Compound & Space group & Functional & Result \\
\hline
NbURbO$_6$ & Imma, no. 74 & r²SCAN & electron effective mass along [010] 8.9 m_e \\
K6PdAs2 & R-3m & r2SCAN+rVV10 & effective mass of conduction electrons within the a–b plane 0.36 m_e; m$_e$* along c 0.15 m_e \\
Ga$_2$PbSb$_2$O$_7$ & R32, no. 155 & r²SCAN & effective mass of conduction electrons within the a–b plane 0.64 m_e \\
TmNaS$_2$ & R-3m, no. 166 & r²SCAN & effective mass of conduction electrons within the a–b plane 0.48 m_e; m$_e$* along c 0.73 m_e \\
layered LiFeSO$_5$H & - & r2SCAN+U & electron effective mass along [010] 36 m_e \\
Cs2LiGa3F12 & R-3m & r²SCAN & effective mass of conduction electrons within the a–b plane 0.55 m_e; m$_e$* along c 0.60 m_e \\
Li$_4$Ni$_3$FeP$_4$O$_{16}$ & Pm, no. 6 & r2SCAN+U & electron effective mass along [010] 3.1 m_e \\
AgZrO$_5$P & C2/c, no. 15 & r²SCAN & electron effective mass along [010] 0.45 m_e; effective electron mass at 3° to the a direction 0.63 m_e; electron effective mass at 3° from c* 0.68 m_e \\
Tl3Ac2PuS6 & C2/m & r2SCAN+rVV10 & electron effective mass along [010] 46 m_e \\
C$_{14}$H$_{12}$Br$_2$O$_6$Zn & C2/c, no. 15 & r2SCAN+rVV10 & electron effective mass along [010] 1.6 m_e; a-axis electron effective mass 6.8 m_e \\
C$_{18}$H$_{34}$MnN$_4$O$_{14}$ & P-1, no. 2 & r2SCAN+rVV10 & electron effective mass along a direction 7° from [1−10] 3.9 m_e; electron effective mass along a direction 20° from [110] 8.4 m_e \\
Cr$_2$Ag$_2$AsS$_6$ & C2/m, no. 12 & r²SCAN & electron effective mass along [010] 3.5 m_e; a-axis electron effective mass 3.8 m_e; effective electron mass along c* 9.2 m_e \\
LaNaSe$_4$ & P4/nbm, no. 125 & r2SCAN+rVV10 & effective mass of conduction electrons within the a–b plane 0.37 m_e; m$_e$* along c 14 m_e \\
TiW$_3$P$_6$O$_{24}$ & P1, no. 1 & r2SCAN+U & a-axis electron effective mass 3.0 m_e; electron effective mass at 15° from c* 14 m_e \\
Al$_8$SiO$_{14}$ & Pmc2$_1$, no. 26 & r²SCAN & a-axis electron effective mass 0.40 m_e; electron effective mass along [010] 0.60 m_e; m$_e$* along c 1.4 m_e \\
RbCsSiOSeS & C2/m, no. 12 & r2SCAN+rVV10 & effective electron mass at 9° to the a direction 0.30 m_e; electron effective mass at 9° from c* 0.40 m_e; electron effective mass along [010] 0.53 m_e \\
CuLaSe$_2$ & P2$_1$/c, no. 14 & r2SCAN+rVV10 & m$_e$* at 4° from the (100) plane normal 0.25 m_e; electron effective mass along [010] 0.30 m_e; effective electron mass at 4° to the c direction 0.50 m_e \\
LaBaNaH$_6$ & P3, no. 143 & r²SCAN & effective mass of conduction electrons within the a–b plane 1.1 m_e; m$_e$* along c 0.72 m_e \\
C$_{15}$H$_{14}$O$_2$ & P-1, no. 2 & r2SCAN+rVV10 & electron effective mass along a direction 4° from [10−1] 2.8 m_e; electron effective mass along [010] 18 m_e \\
La2ZnRuO6 & R-3 & r²SCAN & effective mass of conduction electrons within the a–b plane 2.7 m_e; m$_e$* along c 2.1 m_e \\
In$_6$Br$_5$Cl & Immm, no. 71 & r2SCAN+rVV10 & electron effective mass along [010] 0.18 m_e; m$_e$* along c 0.18 m_e; a-axis electron effective mass 0.19 m_e \\
Ti$_2$ON$_2$ & P1, no. 1 & r²SCAN & effective electron mass at 9° to the a direction 0.89 m_e; electron effective mass along a direction 19° from [01−1] 0.92 m_e; m$_e$* at 14° from the (010) plane normal 0.97 m_e \\
CuDyEuS$_3$ & Pnma, no. 62 & r²SCAN & electron effective mass along [010] 0.46 m_e; a-axis electron effective mass 1.4 m_e; m$_e$* along c 1.4 m_e \\
CaZn2(AsO4)2·4H2O & Pc & r²SCAN & electron effective mass along [010] 0.45 m_e; m$_e$* along c 0.46 m_e; electron effective mass m* parallel to the reciprocal axis a* 0.66 m_e \\
RhMgCsCl$_6$ & P312, no. 149 & r2SCAN+rVV10 & effective mass of conduction electrons within the a–b plane 8.9 m_e; m$_e$* along c 14 m_e \\
BeSrAsH & P3m1, no. 156 & r²SCAN & effective mass of conduction electrons within the a–b plane 0.44 m_e; m$_e$* along c 0.99 m_e \\
CaSr$_2$Ba$_3$O$_6$ & C2/m, no. 12 & r²SCAN & effective electron mass at 3° to the a direction 0.52 m_e; electron effective mass along [010] 0.53 m_e; electron effective mass at 3° from c* 0.59 m_e \\
InBiF$_4$ & I4$_1$/amd, no. 141 & r²SCAN & effective mass of conduction electrons within the a–b plane 0.67 m_e; m$_e$* along c 0.63 m_e \\
Ba3O2(PO4) & Cm & r²SCAN & m$_e$* along c 3.7 m_e \\
SnGaO$_2$Cl & P2$_1$/m, no. 11 & r2SCAN+rVV10 & a-axis electron effective mass 0.70 m_e; electron effective mass along [010] 1.6 m_e; effective electron mass along c* 4.6 m_e \\
Sm$_2$LaTl$_3$Te$_6$ & C2/m, no. 12 & r2SCAN+rVV10 & a-axis electron effective mass 0.43 m_e; electron effective mass along [010] 0.51 m_e; effective electron mass along c* 2.9 m_e \\
Pa$_2$MnCdO$_8$ & C2, no. 5 & r²SCAN & effective electron mass at 2° to the a direction 4.0 m_e; electron effective mass along [010] 5.2 m_e; electron effective mass at 2° from c* 48 m_e \\